Simulation summary

| compound | space group | functional | remark | result |
|---|---|---|---|---|
| Cl6 Pu1 Rb1 Sr1 | P3̄1c | r²SCAN+U | - | rubidium 4p occupation number per atom 6.0; centre of gravity of the occupied Rb 4p states with respect to the top of the valence band -9.98 eV; plutonium 6d occupation number per atom 1.8; plutonium 5f occupation number per atom 5.2; centre of gravity of the occupied Pu 5f states with respect to the top of the valence band -0.55 eV; chlorine 3p occupation number per atom 5.6 |
| Ru3P2 | P-3m1 | DFT-PBEsol | - | formation energy from the elements -0.54 eV atom⁻¹ |
| Hf5ZrO6 | P-6 | DFT-PBEsol | - | calculated energy gap 0.00 eV |
| ordered Cd₀.₅Zn₀.₅Sn₀.₅Ge₀.₅O₂ | Pm | DFT-PBEsol | without LO-TO splitting | top zone-centre optical mode 590 cm-1 |